formula	space group	system	functional	remark	result
IrGe2	No. 225	-	rev-vdW-DF2	-	density ρ 10.62 g/cm³; energy above the lowest-energy combination of other phases 59 meV atom⁻¹; N(EF) 0.39 per eV per atom
luzonite Ga0.75Al0.25As	-	As 3d5/2 core level	DFT-HSE06	-	BE relative to the VBM 39.91 eV
Co2RuW	No. 119	-	revTPSS	-	magnetic moment per atom 0.51 Bohr magnetons per atom
Rb3TaS4	Pnma	-	r2SCAN+rVV10	-	incompressibility 20 GPa
K2CePd3S6	Fmmm	-	r2SCAN+rVV10 shifted to the HSE06 gap	-	index of refraction for a-polarized light (589 nm) 3.69; real part of the refractive index for E ∥ b at 589 nm 3.08; c-axis refractive index at 589 nm 3.94
RhSr3LiO6	No. 167	-	DFT-r2SCAN	-	m(Rh) 0.92 Bohr magnetons
FeCrVTi	No. 99	-	DFT-r2SCAN	-	Curie temperature 1370 K; T_MFA 1940 K; θCW -2440 K; bandwidth of the spin-wave dispersion 962 meV
Tc2VTi	No. 123	-	DFT-r2SCAN	-	density ρ 8.63 g/cm³; energy above the lowest-energy combination of other phases 9 meV atom⁻¹; E_coh per atom 5.97 eV per atom; N(EF) 0.70 per eV per atom
Sr	No. 166	-	DFT-r2SCAN	-	minimum Sr–Sr interatomic distance 4.29 Å
Mn5CuAl6	Cmmm	-	r2SCAN + SOC	-	spin magnetization 0.20 T
tetragonal FeMnAs	No. 129	-	DFT-r2SCAN	-	magnetic moment per atom 0.93 Bohr magnetons per atom
CdMgEu	No. 189	-	DFT-r2SCAN	-	Eu-5d N(EF) per eV per Eu atom 1.18; Eu-4f N(EF) per eV per Eu atom 0.54; Cd-4d N(EF) per eV per Cd atom 0.010
Ni4ZnO6	No. 63	-	PBEsol+DMFT at 600 K	-	magnetic-ion contribution to the states at the poorer edge of the DMFT gap (0 if there is no gap or a wide band sets it) 0.00 %
Ni4MoP	No. 62	-	DFT-r2SCAN	-	E_f -0.25 eV per atom
La2ZnCrO6	R-3	neutral La vacancy, 40-atom cell, from the pure elements	DFT-HSE06	doubtful: it includes the strain energy of another functional's geometry	formation energy E_f 11.55 eV
AlN	-	N–Y complex (N_i–Y_Al)	PBE0	-	charge-state transition level (3+/2+) referenced to the VBM 0.59 eV; charge-state transition level (2+/+) referenced to the VBM 1.02 eV; charge-state transition level (+/0) referenced to the VBM 2.21 eV; charge-state transition level (0/-) referenced to the VBM 2.99 eV; charge-state transition level (-/3-) referenced to the VBM 5.21 eV